Computed values

Crystal  Symmetry  Method  Result  experiment
Ta-W compound Ta$_3$W  P4/mmm  PBEsol+SOC  electron-phonon coupling strength 0.64; Σλ_ν/λ for the three lowest phonon branches (ν = 1–3) 37 %; superconducting critical temperature T$_c$ 3.0 K; T$_c$^aniso 3.2 K; superconducting transition temperature from the McMillan formula 3.3 K; Allen–Dynes T$_c$ 3.4 K  -
Dy-Al compound DyAl$_3$  P6$_3$/mmc  r²SCAN  electron-phonon coupling strength 0.23; Σλ_ν/λ for the three lowest phonon branches (ν = 1–3) 11 %; superconducting T$_c$ without 4f moments 0.00 K; SC transition temperature including gap anisotropy in the absence of 4f moments 0.00 K; Sommerfeld constant γ including the electron-phonon factor (1 + λ) 2.7 mJ/(K² mol of formula units); Fermi-level density of states g(E$_F$) summed over spin 0.23 per eV per atom  -
BRh₃U  Pm3̄m, cubic  PBEsol  minority-spin electron-phonon coupling constant λ 0.082; transport EPC parameter in the minority spin channel 0.079  -
lithium rhodium silicide LiRh$_2$Si$_2$  P4/mbm  r²SCAN  electron-phonon coupling strength 0.38; Σλ_ν/λ for the three lowest phonon branches (ν = 1–3) 48 %; superconducting critical temperature T$_c$ 0.15 K; T$_c$^aniso 0.33 K; superconducting transition temperature from the McMillan formula 0.20 K; Allen–Dynes T$_c$ 0.20 K  -
Au5Sn  R32  PBEsol+SOC  electron-phonon coupling strength 0.47; Σλ_ν/λ for the three lowest phonon branches (ν = 1–3) 37 %; superconducting critical temperature T$_c$ 0.36 K; T$_c$^aniso 0.38 K; superconducting transition temperature from the McMillan formula 0.42 K; Allen–Dynes T$_c$ 0.43 K  superconducting temperature 1.1 K
V$_2$CP MAX phase  -  r²SCAN  electron-phonon coupling strength 0.35; Σλ_ν/λ for the three lowest phonon branches (ν = 1–3) 21 %; superconducting critical temperature T$_c$ 0.20 K; T$_c$^aniso 0.25 K; superconducting transition temperature from the McMillan formula 0.22 K; Allen–Dynes T$_c$ 0.23 K  -